compound & space group & functional & result \\
\hline
Cs2HPO3 & #62 & r²SCAN+SOC & hole-band spin splitting 0.00 meV; linear-in-k valence-band spin-splitting parameter 0.00 eV Å; spin splitting of the conduction band 0.00 meV; conduction-band spin-splitting coefficient α 0.00 eV Å \\
Ag2CdSiSe2S2 & C2 & r²SCAN+SOC & hole-band spin splitting 35 meV; spin splitting of the conduction band 0.00 meV; conduction-band spin-splitting coefficient α 0.07 eV Å \\
C12H23PSe & #2 & r²SCAN+SOC & hole-band spin splitting 0.00 meV; linear-in-k valence-band spin-splitting parameter 0.00 eV Å; spin splitting of the conduction band 0.00 meV; conduction-band spin-splitting coefficient α 0.00 eV Å \\
Hf2LiN3 & #63 & r²SCAN+SOC & hole-band spin splitting 0.00 meV; linear-in-k valence-band spin-splitting parameter 0.00 eV Å; spin splitting of the conduction band 0.00 meV; conduction-band spin-splitting coefficient α 0.00 eV Å \\
C12H28O4P2S4 & #2 & r²SCAN+SOC & hole-band spin splitting 0.00 meV; linear-in-k valence-band spin-splitting parameter 0.00 eV Å; spin splitting of the conduction band 0.00 meV; conduction-band spin-splitting coefficient α 0.00 eV Å \\
Re6Cs4S13 & #15 & r²SCAN+SOC & hole-band spin splitting 0.00 meV; linear-in-k valence-band spin-splitting parameter 0.00 eV Å; spin splitting of the conduction band 0.00 meV; conduction-band spin-splitting coefficient α 0.00 eV Å \\
K2GeSe3 & #2 & r²SCAN+SOC & hole-band spin splitting 0.00 meV; linear-in-k valence-band spin-splitting parameter 0.00 eV Å; spin splitting of the conduction band 0.00 meV; conduction-band spin-splitting coefficient α 0.00 eV Å \\
MoPaCsO6 & #74 & r²SCAN+SOC & hole-band spin splitting 0.00 meV; linear-in-k valence-band spin-splitting parameter 0.00 eV Å; spin splitting of the conduction band 0.00 meV; conduction-band spin-splitting coefficient α 0.00 eV Å \\
C26H26S2 & #2 & r²SCAN+SOC & hole-band spin splitting 0.00 meV; linear-in-k valence-band spin-splitting parameter 0.00 eV Å; spin splitting of the conduction band 0.00 meV; conduction-band spin-splitting coefficient α 0.00 eV Å \\
RhAgS2 & #11 & r²SCAN+SOC & hole-band spin splitting 0.00 meV; linear-in-k valence-band spin-splitting parameter 0.00 eV Å; spin splitting of the conduction band 0.00 meV; conduction-band spin-splitting coefficient α 0.00 eV Å \\
Nb2Se9 & #15 & r²SCAN+SOC & hole-band spin splitting 0.00 meV; linear-in-k valence-band spin-splitting parameter 0.00 eV Å; spin splitting of the conduction band 0.00 meV; conduction-band spin-splitting coefficient α 0.00 eV Å \\
AgCl4F & C2/c & r²SCAN+SOC & hole-band spin splitting 0.00 meV; linear-in-k valence-band spin-splitting parameter 0.00 eV Å; spin splitting of the conduction band 0.00 meV; conduction-band spin-splitting coefficient α 0.00 eV Å \\
ordered Rb0.5K0.5NaS & #99 & r²SCAN+SOC & hole-band spin splitting 0.00 meV; spin splitting of the conduction band 0.00 meV \\
C10H12N2O8S2 & #2 & r²SCAN+SOC & hole-band spin splitting 0.00 meV; linear-in-k valence-band spin-splitting parameter 0.00 eV Å; spin splitting of the conduction band 0.00 meV; conduction-band spin-splitting coefficient α 0.00 eV Å \\
BaCa3(CO3)4 & R32 & r²SCAN+SOC & hole-band spin splitting 0.00 meV; spin splitting of the conduction band 0.00 meV \\
Sr2AgN & R-3m & r²SCAN+SOC & hole-band spin splitting 0.00 meV; linear-in-k valence-band spin-splitting parameter 0.00 eV Å; spin splitting of the conduction band 0.00 meV; conduction-band spin-splitting coefficient α 0.00 eV Å \\
ZnBa2F6 & #14 & r²SCAN+SOC & hole-band spin splitting 0.00 meV; linear-in-k valence-band spin-splitting parameter 0.00 eV Å; spin splitting of the conduction band 0.00 meV; conduction-band spin-splitting coefficient α 0.00 eV Å \\
NbAlSr2O6 & #225 & r²SCAN+SOC & hole-band spin splitting 0.00 meV; linear-in-k valence-band spin-splitting parameter 0.00 eV Å; CB split-off energy 0.10 eV; spin splitting of the conduction band 0.00 meV; conduction-band spin-splitting coefficient α 0.00 eV Å \\
Sn2Ge2O7 & #2 & r²SCAN+SOC & hole-band spin splitting 0.00 meV; linear-in-k valence-band spin-splitting parameter 0.00 eV Å; spin splitting of the conduction band 0.00 meV; conduction-band spin-splitting coefficient α 0.00 eV Å \\
Ca3Mg2Cu2As4 & P-3m1 & r²SCAN+SOC & hole-band spin splitting 0.00 meV; linear-in-k valence-band spin-splitting parameter 0.00 eV Å; spin splitting of the conduction band 0.00 meV; conduction-band spin-splitting coefficient α 0.00 eV Å \\
CsBeScTe3 & Cmcm & r²SCAN+SOC & hole-band spin splitting 0.00 meV; linear-in-k valence-band spin-splitting parameter 0.00 eV Å; spin splitting of the conduction band 0.00 meV; conduction-band spin-splitting coefficient α 0.00 eV Å \\
KH2PO3S & #8 & r²SCAN+SOC & hole-band spin splitting 43 meV; spin splitting of the conduction band 0.00 meV \\
Ti12Bi13La3O48 & #1 & r²SCAN+SOC & hole-band spin splitting 0.00 meV; spin splitting of the conduction band 1 meV; conduction-band spin-splitting coefficient α 0.07 eV Å \\
GaLa3OS5 & #62 & r²SCAN+SOC & hole-band spin splitting 0.00 meV; linear-in-k valence-band spin-splitting parameter 0.00 eV Å; spin splitting of the conduction band 0.00 meV; conduction-band spin-splitting coefficient α 0.00 eV Å \\
InLaS2 & #160 & r²SCAN+SOC & hole-band spin splitting 0.00 meV; spin splitting of the conduction band 35 meV; conduction-band spin-splitting coefficient α 0.28 eV Å \\
MgRb6Br8 & #225 & r²SCAN+SOC & hole-band spin splitting 0.00 meV; linear-in-k valence-band spin-splitting parameter 0.00 eV Å; spin splitting of the conduction band 0.00 meV; conduction-band spin-splitting coefficient α 0.00 eV Å \\
Al2CaSiO6 & #1 & r²SCAN+SOC & hole-band spin splitting 1 meV; spin splitting of the conduction band 0.00 meV \\
KBe2H5 & C2 & r²SCAN+SOC & hole-band spin splitting 0.00 meV; spin splitting of the conduction band 0.00 meV \\
YCaF5 & #15 & r²SCAN+SOC & hole-band spin splitting 0.00 meV; linear-in-k valence-band spin-splitting parameter 0.00 eV Å; spin splitting of the conduction band 0.00 meV; conduction-band spin-splitting coefficient α 0.00 eV Å \\
CeGe2O6 & C2/c & r²SCAN+SOC & hole-band spin splitting 0.00 meV; linear-in-k valence-band spin-splitting parameter 0.00 eV Å; spin splitting of the conduction band 0.00 meV; conduction-band spin-splitting coefficient α 0.00 eV Å \\
SnZrF6 & #13 & r²SCAN+SOC & hole-band spin splitting 0.00 meV; linear-in-k valence-band spin-splitting parameter 0.00 eV Å; spin splitting of the conduction band 0.00 meV; conduction-band spin-splitting coefficient α 0.00 eV Å \\
Li2KSb3S6 & #12 & r²SCAN+SOC & hole-band spin splitting 0.00 meV; linear-in-k valence-band spin-splitting parameter 0.00 eV Å; spin splitting of the conduction band 0.00 meV; conduction-band spin-splitting coefficient α 0.00 eV Å \\